DFT results

- Ta2Nb2As3P (P1): DFT-PBE conventional cell volume 137.8 Å³, number of formula units Z 1, volume per atom 17.23 Å³
- Cd2MgSe2Te (Immm): DFT-PBEsol conventional cell volume (12 atoms) 279.8 Å³
- ScBi2SbS6 (R3m, no. 160): PBE+D3(BJ) conventional cell volume (hexagonal axes, 30 atoms) 714.4 Å³
- Rb2PdCdHgCl8 (Cm, no. 8): WC conventional cell volume (Z = 2) 687.8 Å³
- Ta2Nb2Ru (I4/mmm, no. 139): DFT-r2SCAN conventional cell volume (Z = 2) 169.7 Å³, volume per atom 16.97 Å³
- A15 V3Ge (Pm-3n): SevenNet-0 (machine-learned potential) conventional cell volume 108.3 Å³, number of formula units Z 2
- Li2CuW2O8 (P-1, no. 2): DFT-PBE conventional cell volume 146.3 Å³, number of atoms in the cell 13, volume per atom 11.26 Å³
- LiInHf2O6 (R3, no. 146): MACE-MPA-0 (machine-learned potential) conventional cell volume (hexagonal axes, Z = 3) 376.9 Å³, volume per atom 12.56 Å³
- Co3Cu3Ni2 (P2/m): EAM (force field) conventional cell volume (Z = 1) 90.47 Å³
- chromium(III) oxychloride (Pmmn, no. 59): SCAN conventional cell volume (6 atoms) 97.44 Å³
- cupric fluoride (I4/mmm, no. 139): CHGNet 0.3.0 (machine-learned potential) (remark: not the ground state) conventional cell volume (6 atoms) 64.38 Å³
- Ti2Ir2RhPt3 (Fmmm): HSEsol conventional cell volume 450.0 Å³, number of atoms in the cell 32, volume per atom 14.06 Å³
- FeAsSe (P21/c): DFT-HSE06 conventional cell volume 184.5 Å³, number of atoms in the cell 12
- O3-NaTiO2: DFT-r2SCAN conventional cell volume (hexagonal axes) 127.4 Å³, number of atoms in the cell 12
- Mo3WRh8 (Cm): DFT-r2SCAN conventional cell volume 340.7 Å³, number of formula units Z 2
- Rb2SCl4 (I4/mmm, no. 139): r²SCAN+rVV10 conventional cell volume 438.6 Å³, number of formula units Z 2, volume per atom 31.33 Å³
- Tl2CuCoCl6 (Cmc21, no. 36): r²SCAN+U conventional cell volume 946.4 Å³, number of formula units Z 4
- InTiSbO6 (P42nm, no. 102): DFT-HSE06 conventional cell volume (18 atoms) 207.4 Å³
- Mg3Ru (I4/mmm, no. 139): PET-OMat-S (machine-learned potential) conventional cell volume (Z = 4) 280.6 Å³
- Hg3STe2 (Cmc21, no. 36): DFT-PBEsol conventional cell volume 747.2 Å³, number of formula units Z 4
- NaCaLuF6 (P3, no. 143): HSEsol conventional cell volume (9 atoms) 104.6 Å³
- UGeTe (P21/m, no. 11): DFT-r2SCAN conventional cell volume 313.9 Å³, number of formula units Z 4, volume per atom 26.16 Å³
- BiSF (R-3m, no. 166): r²SCAN+D4 conventional cell volume (hexagonal axes) 395.1 Å³, number of formula units Z 6, volume per atom 21.95 Å³
- Ti5Zn4Al (P4/mmm, no. 123): DFT-r2SCAN conventional cell volume (Z = 1) 155.5 Å³
- GeReO4 (P2/c, no. 13): DFT-r2SCAN conventional cell volume 118.7 Å³, number of atoms in the cell 12
- NbSn2S2Se4 (P3m1, no. 156): BEEF-vdW conventional cell volume (Z = 1) 228.8 Å³
- CaLa6Te8 (Fm-3m, no. 225): r²SCAN+rVV10 conventional cell volume (60 atoms) 2135 Å³
- Sc2AlBN4 (Pm, no. 6): DFT-PBEsol conventional cell volume 78.58 Å³, number of atoms in the cell 8
- sodium zinc antimonide (P63mc, no. 186): r²SCAN+rVV10 conventional cell volume 132.9 Å³, number of atoms in the cell 6
- AuInSn3 (Cc): PET-MAD-S 1.6 (machine-learned potential) conventional cell volume 503.8 Å³, number of atoms in the cell 20
- MoW2ZrS6Te2 (Imm2, no. 44): r²SCAN+D3(BJ) conventional cell volume (Z = 2) 500.7 Å³, volume per atom 20.86 Å³
- AsP3 (R3m, no. 160): r²SCAN+rVV10 conventional cell volume (hexagonal axes, 12 atoms) 275.5 Å³, volume per atom 22.96 Å³